DFT results

r2SCAN+rVV10 gives LuScCCl2 in #156 an effective mass of holes in the a–b plane of 1.5 m0 and a mh* along c of 45 m0.
r2SCAN+rVV10 predicts that Sn2OF2 in #12 has a mh at 5° to [100] of 0.39 m0, a hole effective mass at 5° from the normal to the ab plane of 5.2 m0 and a hole effective mass along b of 6.9 m0.
r2SCAN+rVV10 gives NdYBr3 in #12 a hole effective mass along b of 1.4 m0 and an a-axis hole mass mh,a of 3.6 m0.
r2SCAN+rVV10 gives SrCaTe2 in #123 an effective mass of holes in the a–b plane of 0.62 m0 and a mh* along c of 0.63 m0.
r²SCAN gives Li3DyP2 in #164 an effective mass of holes in the a–b plane of 1.2 m0 and a mh* along c of 0.16 m0.
r²SCAN predicts that BaCrO4 in #63 has an a-axis hole mass mh,a of 4.2 m0, a hole effective mass along b of 5.5 m0 and a mh* along c of 7.6 m0.
r²SCAN predicts that KMg2ReN4 in #31 has a mh* along c of 3.1 m0, a hole effective mass along b of 4.5 m0 and an a-axis hole mass mh,a of 4.7 m0.
r²SCAN gives Cs4Zn2PbGe in #38 a hole effective mass along b of 0.68 m0, an a-axis hole mass mh,a of 1.2 m0 and a mh* along c of 3.3 m0.